DFT results

| Formula | Space group | Method | Remark | Result |
|---|---|---|---|---|
| rock-salt HfN | Fm-3m | PBEsol | doubtful: two programs disagree under PBEsol | unit cell volume (8 atoms) 90.52 Å³ |
| BaAl2HfO6 | P4/mmm | PET-OMat-S (machine-learned potential) | - | unit cell volume (Z = 1) 107.1 Å³ |
| NbCrN | P4/nmm | MACE-MPA-0 (machine-learned potential) | - | unit cell volume 67.97 Å³; number of formula units Z 2 |
| AgSbSe | P2_1/c | r2SCAN+rVV10 | - | unit cell volume (12 atoms) 310.6 Å³ |
| CoPdNi3 | Cm | PET-OMat-S (machine-learned potential) | - | unit cell volume 118.4 Å³; number of formula units Z 2 |
| Mg2Ni5B4 | C2/m | r2SCAN | - | unit cell volume (Z = 2) 227.9 Å³; volume per atom 10.36 Å³ |
| Ba4CuAg3 | Pmm2 | r2SCAN | - | unit cell volume 284.1 Å³; number of atoms in the cell 8 |
| Ba3As2P | P-62m | r2SCAN | - | unit cell volume 424.0 Å³; number of atoms in the cell 12 |
| ThZrIr2Sb2 | R3m | r2SCAN+D4 | - | unit cell volume (hexagonal axes, Z = 3) 416.9 Å³ |
| tetragonal BiOCl | P4/nmm | PBE | - | unit cell volume 124.7 Å³; number of formula units Z 2 |
| LiNbO3-type TiFeO3 | - | MACE-MPA-0 (machine-learned potential) | - | unit cell volume (hexagonal axes, 30 atoms) 331.0 Å³ |
| Nb2VN3 | Amm2 | PBEsol | - | unit cell volume 119.2 Å³; number of formula units Z 2 |
| Heusler MnRu2Sb | - | MACE-MPA-0 (machine-learned potential) | - | unit cell volume (Z = 4) 241.2 Å³ |
| Nb2Mo2Ge3Si5 | Amm2 | r2SCAN | - | unit cell volume 350.5 Å³; number of formula units Z 2; volume per atom 14.61 Å³ |
| TaV3Ir2Co4 | Amm2 | PBEsol | - | unit cell volume (Z = 2) 247.1 Å³ |
| SrBiO(AsO4) | P-1 | r2SCAN | - | unit cell volume (16 atoms) 252.5 Å³ |